Simulation summary

PdAg3 (#194), neutral antisite silver on the palladium sublattice (Ag_Pd), 24-atom supercell / r2SCAN+SOC / density of states within about 0.4 eV of the Fermi energy: 0.240 states/eV per atom
SrCuGaSi2 (#119), neutral carbon at an interstitial site (C_i), 25-atom supercell / r2SCAN-L / density of states within about 0.4 eV of the Fermi energy: 0.286 states/eV per atom
USi3 (#221), hafnium on the uranium site (Hf_U), Hf doping level: 12.5% / LDA+SOC / density of states within about 0.4 eV of the Fermi energy: 0.785 states/eV per atom
NpPd2Si2 (#139) / PBEsol (remark: doubtful: the average over energy may be far from the value at the Fermi level itself, and can even change the other way) / density of states within about 0.4 eV of the Fermi energy: 1.611 states/eV per atom
Be6NiZn (#166), aluminum on the beryllium site (Al_Be) (next to 10 Be, 1 Ni and 3 Zn), 1-in-24 replacement / r2SCAN+rVV10 / density of states within about 0.4 eV of the Fermi energy: 0.174 states/eV per atom
TaCoIr (#47), superlattice with a 1 + 1 repeat / r2SCAN / density of states within about 0.4 eV of the Fermi energy: 0.566 states/eV per atom
Mo3Pt2Cu3 (P-4m2) / PBEsol / density of states within about 0.4 eV of the Fermi energy: 0.661 states/eV per atom
Sc6Cd5Si (Cmmm) / N12 / density of states within about 0.4 eV of the Fermi energy: 0.855 states/eV per atom
Nb3WMn8 (#156), neutral antisite manganese on the niobium sublattice (Mn_Nb) (next to 12 Mn, 3 Nb and 1 W), 36-atom supercell / PBEsol / density of states within about 0.4 eV of the Fermi energy: 1.361 states/eV per atom / spin polarization near the Fermi level: -4.56 % / M_tot per cell: 0.479 μ_B / largest atomic spin magnetic moment: 2.648 μ_B
VCu5Al2 (#47), neutral antisite aluminum on the copper sublattice (Al_Cu) (next to 4 Al, 2 Cu and 2 V), 32-atom supercell / HSE03 / density of states within about 0.4 eV of the Fermi energy: 0.208 states/eV per atom / M_tot per cell: 0.000 μ_B / largest atomic spin magnetic moment: 2.286 μ_B
Be2SnPbSb4 (#82) / r2SCAN / density of states within about 0.4 eV of the Fermi energy: 0.096 states/eV per atom / E_mix (ref. BeSnSb2 and BePbSb2, both I-42d): 1.091 meV/atom
W3Mo3Al2 (#25) / r2SCAN / density of states within about 0.4 eV of the Fermi energy: 0.399 states/eV per atom / VRH shear modulus G: 141.8 GPa / E_Hill: 358.3 GPa / ν_VRH: 0.264 / polycrystalline longitudinal sound velocity: 6.024 km/s / transverse elastic wave velocity in the polycrystal: 3.414 km/s
Cu2Al3 (#164), rhodium on the aluminum site (Rh_Al) (6-fold site), 1-in-18 replacement / OFR2 / density of states within about 0.4 eV of the Fermi energy: 0.257 states/eV per atom
Ta6SeS (#200) / PBEsol / density of states within about 0.4 eV of the Fermi energy: 0.507 states/eV per atom / VRH shear modulus G: 80.18 GPa / E_Hill: 211.4 GPa / ω_max(Γ) of the simulation cell: 256.5 1/cm / ν_VRH: 0.318 / polycrystalline longitudinal sound velocity: 4.461 km/s
Fe3Ir (P63/mmc) / r2SCAN / density of states within about 0.4 eV of the Fermi energy: 1.274 states/eV per atom
YSc2GaN (P4/mmm), neutral B interstitial, 30-atom cell / HSE06 / density of states within about 0.4 eV of the Fermi energy: 0.327 states/eV per atom
CrAu5 (#12), -1% [001] uniaxial strain / BEEF-vdW / density of states within about 0.4 eV of the Fermi energy: 0.388 states/eV per atom / largest atomic spin magnetic moment: 3.688 μ_B
WAlSe4 (#47) / vdW-DF2 / density of states within about 0.4 eV of the Fermi energy: 0.587 states/eV per atom
Nb5Se4 (#87), titanium on the niobium site (Ti_Nb) (7-fold site), 1-in-15 replacement / HSE06 / density of states within about 0.4 eV of the Fermi energy: 0.401 states/eV per atom
Ca2Al2Ga2SnGe (#65), superlattice with a 1 + 1 repeat / HSEsol / density of states within about 0.4 eV of the Fermi energy: 0.344 states/eV per atom
RuPd3Ir2Si3 (#38) / r2SCAN+SOC / density of states within about 0.4 eV of the Fermi energy: 0.633 states/eV per atom
Mg3RuZn8 (#156), neutral vacant zinc site (Va_Zn) (site 1 of 4), 36-atom supercell / HSE06 / density of states within about 0.4 eV of the Fermi energy: 0.215 states/eV per atom
Y6Pd3In22Sn2 (#3), large pair separation / r2SCAN+SOC / density of states within about 0.4 eV of the Fermi energy: 0.376 states/eV per atom
LuScNb2Si2 (Pmma) / HSE03 / density of states within about 0.4 eV of the Fermi energy: 0.665 states/eV per atom